HSE06 gives N interstitial migration in zinc-blende cadmium telluride (singly positive, unpaired electrons: 2) (remark: this method missed its lab check) a migration energy for three-dimensional diffusion of 0.91 eV. r²SCAN gives N migration by the interstitial mechanism in ZnS (zinc-blende, charge +1, unpaired electrons: 2) (remark: If the spin changes on the way, to 0 unpaired electrons, the barrier in r2SCAN could be as low as 1.32 eV; If the spin changes on the way, to 0 unpaired electrons, the barrier in HSE06 could be as low as 1.35 eV; In r2SCAN, in the smaller cell, this record's own spin lies at only 1.59 eV at the highest saddle of the path with 0 unpaired electrons; this method missed its lab check) a migration energy for three-dimensional diffusion of 1.92 eV. RPA+ on HSE06's orbitals gives O migration by the vacancy mechanism in Al2O3 (θ-phase, charge +2) (remark: not checked against measurements) a migration barrier for a nearest-neighbor hop of 2.54 Å of 1.93 eV. r²SCAN gives Ge interstitial migration in wurtzite aluminum nitride (space group P63mc, #186) (net charge +4) (remark: In r2SCAN a form with the displaced host atom further from the guest, or the host further rearranged, lies up to 0.5 eV below the lowest compact form) a 2D migration barrier in the (0 0 1) plane of 2.42 eV and an upper-bound estimate of the three-dimensional migration energy barrier of 2.76 eV. r²SCAN predicts that Br interstitial migration in diamond-cubic carbon (singly positive) (remark: not checked against measurements) has a migration energy for three-dimensional diffusion of 5.90 eV. HSE06 on a learned potential's paths gives Al interstitial migration in ordered Ga0.5Al0.5N (space group P3m1, #156) (ion charge: 3, path: the easiest) a migration barrier of 1.26 eV. r2SCAN on a learned potential's paths gives migration of the O vacancy in bismuth tungstate (Bi2WO6) (space group Aea2, #41) (ion charge: -2, path: the easiest) a migration barrier of 0.39 eV. r²SCAN gives In migration by the vacancy mechanism in Si (space group Fd-3m) (diamond-cubic, on Si's site, paired with a vacancy of Si, charge 0, unpaired electrons: 1) a migration barrier in all three dimensions of 2.35 eV. RPA+ on HSE06's orbitals gives Fe interstitial migration in polar orthorhombic hafnium oxide (triply positive, unpaired electrons: 1) (remark: If the spin changes on the way, to 5 unpaired electrons, the barrier in r2SCAN could be as low as 2.20 eV; If the spin changes on the way, to 5 unpaired electrons, the barrier in HSE06 could be as low as 2.04 eV; If the spin changes on the way, to 3 unpaired electrons, the barrier in r2SCAN in the smaller cell could be as low as 2.30 eV; this method missed its lab check) a migration energy Em parallel to [0 0 1] of 3.38 eV. HSE06 predicts that O migration by the vacancy mechanism in SnO2 (rutile, charge +2) (remark: not checked against measurements) has a migration barrier for a nearest-neighbor hop of 2.61 Å of 0.90 eV. CCSD(T) embedded in RPA+ predicts that Cl interstitial migration in bixbyite scandium oxide (singly positive) (remark: In earlier runs, with structures that HSE06 relaxed itself, its barrier was 2.03 eV, so r2SCAN's may not suit this or the later methods; this method missed its lab check) has a migration energy for three-dimensional diffusion of 2.07 eV. CCSD(T) embedded in RPA+ gives Sb migration by the interstitial mechanism in SiC (3C, charge +3) (remark: r2SCAN's barrier changed by -0.59 eV from the smaller supercell to the larger, so it may not be converged in the cell's size; In r2SCAN a form with the displaced host atom further from the guest, or the host further rearranged, lies up to 0.5 eV below the lowest compact form; The region's orbitals weren't clearly set apart from the rest in both structures, so the two regions may not be alike; this method missed its lab check) a migration energy for three-dimensional diffusion of 3.55 eV. r²SCAN gives Ga migration by the interstitial mechanism in CaF2 (space group Fm-3m) (fluorite-type, charge +1) a migration barrier in all three dimensions of 1.62 eV. HSE06 gives Sb interstitial migration in bixbyite indium oxide (space group Ia-3, #206) (triply positive) (remark: In r2SCAN a form with the displaced host atom further from the guest, or the host further rearranged, lies up to 0.4 eV below the lowest compact form) a migration barrier in all three dimensions of 1.27 eV. r²SCAN gives As interstitial migration in bulk 2H-tungsten disulfide (space group P63/mmc, #194) (singly positive, unpaired electrons: 2) (remark: r2SCAN's barrier changed by -0.22 eV from the smaller supercell to the larger, so it may not be converged in the cell's size) a 2D migration barrier in the (0 0 1) plane of 0.23 eV. HSE06 predicts that Cl migration by the vacancy mechanism in ZrO2 (monoclinic, on O's site, paired with a vacancy of O, charge +1) (remark: At the highest saddle the closed shell isn't the lowest electronic state; this method missed its lab check) has a migration energy barrier Em within the (1 0 0) plane of 2.64 eV.